Computed values

Task: estimate the r²SCAN+U result for orthorhombic Na4Mn2O5 (Fddd).
Answer: elastic stiffness C11 246 GPa, elastic stiffness C12 32.0 GPa, elastic stiffness C13 53.1 GPa, elastic stiffness C22 143 GPa, elastic stiffness C23 36.5 GPa and elastic stiffness C33 180 GPa

Q: What does r²SCAN give for La2Pt3Al9 (C2/c)?
A: The elastic stiffness C11 is 243 GPa, the elastic stiffness C12 is 72.8 GPa, the elastic stiffness C13 is 67.7 GPa, the elastic stiffness C22 is 243 GPa, the elastic stiffness C23 is 64.4 GPa and the elastic stiffness C33 is 174 GPa.

Q: What does r²SCAN give for tetragonal MgAgGa2 (I4/mmm)?
A: The elastic stiffness C11 is 93.8 GPa, the elastic stiffness C12 is 63.9 GPa, the elastic stiffness C13 is 46.4 GPa, the elastic stiffness C33 is 96.8 GPa, the elastic stiffness C44 is 9.2 GPa and the elastic stiffness C66 is 26.0 GPa.

Q: What does r²SCAN+rVV10 give for La6SnP2Te3 (C2/m)?
A: The elastic stiffness C44 is 64.4 GPa, the elastic stiffness C55 is 29.8 GPa, the elastic stiffness C66 is 24.3 GPa, the elastic stiffness C15 is 19.6 GPa, the elastic stiffness C25 is -10.4 GPa and the elastic stiffness C35 is -8.4 GPa.

Task: estimate the r²SCAN+rVV10 result for monoclinic Y2ZrTe4 (C2/m).
Answer: elastic stiffness C46 2.8 GPa

Q: What does r²SCAN give for monoclinic SrAu4 (C2/m)?
A: The elastic stiffness C44 is 8.8 GPa, the elastic stiffness C55 is 24.8 GPa, the elastic stiffness C66 is 16.9 GPa, the elastic stiffness C15 is -12.7 GPa, the elastic stiffness C25 is 7.9 GPa and the elastic stiffness C35 is -18.4 GPa.

Q: What does r²SCAN+U give for Nd3FeO6 (Cmc21)?
A: The elastic stiffness C11 is 221 GPa, the elastic stiffness C12 is 81.9 GPa, the elastic stiffness C13 is 91.0 GPa, the elastic stiffness C22 is 215 GPa, the elastic stiffness C23 is 91.3 GPa and the elastic stiffness C33 is 263 GPa.

Q: What does r²SCAN give for tetragonal Tl2Ba4Cu2HgO10 (I4/mmm)?
A: The elastic stiffness C11 is 137 GPa, the elastic stiffness C12 is 50.9 GPa, the elastic stiffness C13 is 48.2 GPa, the elastic stiffness C33 is 120 GPa, the elastic stiffness C44 is 18.5 GPa and the elastic stiffness C66 is 46.9 GPa.